First-principles data

We ran PBE on the (100) surface of Sc4InN5 [C2/m] (9.2 Å film) and found that its workfunction is 3.1 eV.
When the (0001) face of Pb9Te10 [R-3m] is calculated with r²SCAN, the workfunction is 5.7 eV.
When the (111) surface of YPd2Bi [Fm-3m] is calculated with r2SCAN+rVV10, the workfunction is 4.6 eV.
We ran PBEsol on a 2D slab of Nb2S3Se (strained +4.8% along both in-plane axes) and found that its workfunction is 6.1 eV.
We ran PBE on the (10-10) surface of HfZr2N3 [P-3m1] (5.5 Å film) and found that its workfunction is 3.3 eV.
We ran r2SCAN+rVV10 on the (001) surface of PaAsSe [P4/nmm] and found that its workfunction is 4.1 eV.
When a neutral Te-on-Bi antisite (TeBi) (next to 1 Se and 5 Te) in a sheet of Bi2Sb2SeTe5 (supercell size: 20 atoms) is calculated with PBEsol, the workfunction is 4.7 eV.
We ran BLYP on the (10-10) face of HfTi2N3 [P-3m1] (5.3 Å thick) and found that its workfunction is 3.4 eV.
We ran r²SCAN on the (100) surface of PtBe [Pm-3m] and found that its workfunction is 4.5 eV.
We ran r²SCAN on the (111) face of Heusler YPd2Sb and found that its workfunction is 4.6 eV.
When the (110) face of PtAgCu2 [Pmm2] (6.6 Å thick) is calculated with PBEsol (remark: doubtful), the workfunction is 5.0 eV.